r²SCAN run on SnInCaSr (space group F-43m, cubic) finished: Drude plasma frequency = 5.78 eV, root mean square (RMS) electron velocity on the Fermi surface = 8.46 ×10⁵ m/s, ρ·λ = 12.8 ×10⁻¹⁶ Ω m²
r²SCAN run on ZrHf6Sc (space group Amm2, orthorhombic) finished: Drude plasma frequency = 3.59 eV, root mean square (RMS) electron velocity on the Fermi surface = 4.32 ×10⁵ m/s, ρ·λ = 17.0 ×10⁻¹⁶ Ω m², min. plasma freq. = 3.43 eV, ħω_p (max) = 3.68 eV, resistivity–mean free path product along the best axis = 16.8 ×10⁻¹⁶ Ω m²
r²SCAN run on Sc3As2P (space group P-3m1, trigonal) finished: Drude plasma frequency = 2.68 eV, root mean square (RMS) electron velocity on the Fermi surface = 7.13 ×10⁵ m/s, ρ·λ = 49.6 ×10⁻¹⁶ Ω m², min. plasma freq. = 2.67 eV, ħω_p (max) = 2.68 eV, resistivity–mean free path product along the best axis = 49.4 ×10⁻¹⁶ Ω m²
r²SCAN run on Mn2La3N6 (space group I4/mmm, tetragonal) finished: Drude plasma frequency = 2.64 eV, root mean square (RMS) electron velocity on the Fermi surface = 3.21 ×10⁵ m/s, ρ·λ = 25.3 ×10⁻¹⁶ Ω m², min. plasma freq. = 0.27 eV, ħω_p (max) = 3.23 eV, resistivity–mean free path product along the best axis = 17.0 ×10⁻¹⁶ Ω m²
r²SCAN run on Sc5In (space group Cm) finished: Drude plasma frequency = 1.43 eV, root mean square (RMS) electron velocity on the Fermi surface = 1.73 ×10⁵ m/s, ρ·λ = 45.7 ×10⁻¹⁶ Ω m², min. plasma freq. = 0.85 eV, ħω_p (max) = 2.13 eV, resistivity–mean free path product along the best axis = 22.5 ×10⁻¹⁶ Ω m²
r²SCAN run on Ag2PtBa5O (space group Cmc2_1, orthorhombic) finished: Drude plasma frequency = 1.56 eV, root mean square (RMS) electron velocity on the Fermi surface = 2.50 ×10⁵ m/s, ρ·λ = 54.7 ×10⁻¹⁶ Ω m², min. plasma freq. = 1.41 eV, ħω_p (max) = 1.64 eV, resistivity–mean free path product along the best axis = 50.8 ×10⁻¹⁶ Ω m²
r²SCAN run on Au7Zn3Ga (space group C2/m) finished: Drude plasma frequency = 6.38 eV, root mean square (RMS) electron velocity on the Fermi surface = 10.3 ×10⁵ m/s, ρ·λ = 12.9 ×10⁻¹⁶ Ω m², min. plasma freq. = 5.90 eV, ħω_p (max) = 7.20 eV, resistivity–mean free path product along the best axis = 10.4 ×10⁻¹⁶ Ω m²
r²SCAN run on Ga4Au3PdLa2 (space group P-4m2, tetragonal) finished: Drude plasma frequency = 4.15 eV, root mean square (RMS) electron velocity on the Fermi surface = 5.20 ×10⁵ m/s, ρ·λ = 15.6 ×10⁻¹⁶ Ω m², min. plasma freq. = 2.02 eV, ħω_p (max) = 4.88 eV, resistivity–mean free path product along the best axis = 11.4 ×10⁻¹⁶ Ω m²
r²SCAN run on CuNi2Sc (space group I4/mmm, tetragonal) finished: Drude plasma frequency = 4.44 eV, root mean square (RMS) electron velocity on the Fermi surface = 5.50 ×10⁵ m/s, ρ·λ = 14.4 ×10⁻¹⁶ Ω m², min. plasma freq. = 3.97 eV, ħω_p (max) = 5.27 eV, resistivity–mean free path product along the best axis = 10.1 ×10⁻¹⁶ Ω m²
r²SCAN run on V2WMo (space group Fm-3m) finished: Drude plasma frequency = 7.73 eV, root mean square (RMS) electron velocity on the Fermi surface = 6.80 ×10⁵ m/s, ρ·λ = 6.21 ×10⁻¹⁶ Ω m²
r²SCAN run on SnIn9Y2 (space group P4/mmm, tetragonal) finished: Drude plasma frequency = 5.27 eV, root mean square (RMS) electron velocity on the Fermi surface = 7.30 ×10⁵ m/s, ρ·λ = 14.1 ×10⁻¹⁶ Ω m², min. plasma freq. = 5.20 eV, ħω_p (max) = 5.30 eV, resistivity–mean free path product along the best axis = 13.9 ×10⁻¹⁶ Ω m²
r2SCAN+rVV10 run on NbTe2 (space group P6_3/mmc, hexagonal) finished: Drude plasma frequency = 2.56 eV, root mean square (RMS) electron velocity on the Fermi surface = 3.26 ×10⁵ m/s, ρ·λ = 26.1 ×10⁻¹⁶ Ω m², min. plasma freq. = 1.04 eV, ħω_p (max) = 3.04 eV, resistivity–mean free path product along the best axis = 18.6 ×10⁻¹⁶ Ω m²